Computed values

We ran r²SCAN on Rh6MgP4 (P-6m2, hexagonal) and found that its magnetic moment is 0.00 μB per formula unit.
We ran r2SCAN+U+rVV10 on VAlO3 (R-3, rhombohedral) (remark: the magnetic order is undecided) and found that its net magnetic moment is 0.00 μB/formula unit.
We ran HSE06 on CoFe3Mn (Cm, monoclinic) (remark: another spin order may be lower) and found that its net moment is 13.71 μB/formula unit.
We ran r2SCAN+rVV10 on Ag17Ba2 (R-3m, rhombohedral) and found that its net magnetic moment is 0.00 μB per formula unit.
We ran PBEsol on Sr2FeO3F (P4/nmm) (remark: other calculations of this phase find no net moment) and found that its magnetic moment per formula unit is 4.34 μB.
We ran r²SCAN on Zn2GeN2 (C2/m, monoclinic) and found that its magnetic moment is 0.00 μB per formula unit.
When MoTa2Si6 (C222, orthorhombic) is calculated with r2SCAN+rVV10, the total magnetic moment is 0.00 μB per formula unit.
When Sc2ZrCu (Cmcm) is calculated with r²SCAN, the total spin moment per formula unit is 0.00 μB.
We ran r²SCAN on cubic Laves phase LuCo2 (Fd-3m) and found that its magnetic moment per formula unit is 2.20 μB.
When VNbS2Se2 (P3m1) is calculated with PBE+D3(BJ) (remark: another spin order may be lower), the net magnetic moment per formula unit is 0.91 μB.
When Ta2C (tantalum hemicarbide) (P63mc, hexagonal) is calculated with PBEsol, the magnetic moment is 0.00 μB/formula unit.
We ran PBE on 1T-Ta2CS2 (P-3m1) and found that its net moment is 0.00 μB per formula unit.
We ran r²SCAN on AgCo2Y3 (P4/mmm, tetragonal) and found that its total magnetic moment is 0.00 μB/formula unit.
We ran r²SCAN on CoFe2Mn (P4mm, tetragonal) (remark: another spin order may be lower) and found that its net moment is 10.08 μB/formula unit.
We ran vdW-DF-cx on BaMn2P2 (I4/mmm) and found that its magnetic moment per formula unit is 2.82 μB.
When Be2Ir (P-62m, hexagonal) is calculated with r²SCAN, the total spin moment per formula unit is 0.00 μB.
When PbHfN2 (P-3m1) is calculated with vdW-DF3-opt2, the magnetic moment per formula unit is 0.00 μB.
When NiMg4O5 (C2/m, monoclinic) is calculated with r2SCAN+U (remark: the magnetic order is undecided), the net moment is 2.0 μB per formula unit.
We ran r2SCAN+rVV10 on CsCuCl3 (cesium trichlorocuprate(II)) (P-1, triclinic) (remark: the magnetic order is undecided) and found that its magnetic moment is 0.33 μB/formula unit.
When PbTl2Li3 (P-3m1, trigonal) is calculated with r²SCAN, the net magnetic moment per formula unit is 0.00 μB.
We ran r²SCAN on PaDyO4 (I41/amd, tetragonal) (remark: 4f moments left out) and found that its net magnetic moment is 0.00 μB/formula unit.
When Ni3(SeO3)3·H2O (P-1, triclinic) is calculated with r2SCAN+U (remark: the magnetic order is undecided), the total spin moment is 0.00 μB per formula unit.
When TiPt2 (I4/mmm) is calculated with r²SCAN, the total magnetic moment is 0.00 μB per formula unit.
When FeMnP2 (Pmn21, orthorhombic) is calculated with r²SCAN, the magnetic moment is 1.68 μB/formula unit.
When CeFr2I4Br2 (I4/mmm, tetragonal) is calculated with r2SCAN+rVV10, the total magnetic moment is 0.00 μB/formula unit.
We ran r2SCAN+rVV10 on IrKSb (P4/nmm, tetragonal) and found that its net moment per formula unit is 0.00 μB.
We ran r2SCAN+rVV10 on ZrAu2OSe4 (P21/m, monoclinic) and found that its net magnetic moment per formula unit is 0.00 μB.
When Ni12Co3Mn (P4/mmm, tetragonal) is calculated with HSE06 (remark: another spin order may be lower), the net magnetic moment is 19.36 μB per formula unit.
We ran r²SCAN on In11Ni6La5 (Cmmm, orthorhombic) and found that its net magnetic moment per formula unit is 0.00 μB.
When CoLu8Ge3O20 (P1, triclinic) is calculated with HSEsol, the net moment is 0.00 μB/formula unit.
We ran r2SCAN+rVV10 on orthorhombic perovskite yttrium scandate and found that its magnetic moment per formula unit is 0.00 μB.
We ran r2SCAN+rVV10 on WO3 (tungsten(VI) oxide) (Pnma, orthorhombic) and found that its magnetic moment is 0.00 μB per formula unit.